r2SCAN+U run on Fe3TiSn2(PO4)6 (space group R3) finished: molar heat capacity at constant volume at 50 K = 115 J/(mol K), molar heat capacity at constant volume at 100 K = 263 J/(mol K), molar heat capacity at constant volume at 200 K = 472 J/(mol K), molar heat capacity at constant volume at 298 K = 601 J/(mol K), molar heat capacity at constant volume at 600 K = 781 J/(mol K), molar heat capacity at constant volume at 1000 K = 850 J/(mol K)
GGA-PBEsol run on Ga3NPAs (space group Imm2) finished: lowest Γ-point phonon frequency excluding acoustic modes (imaginary reported as negative) = 71.66 cm-1, mean coefficient of linear thermal expansion at T = 300 K = 5.837 ×10⁻⁶ K⁻¹, average Grüneisen parameter at 300 K = 0.829, isobaric heat capacity C_p at T = 300 K = 130.98 J/(mol K), 298.15 K entropy = 161.28 J/(mol K)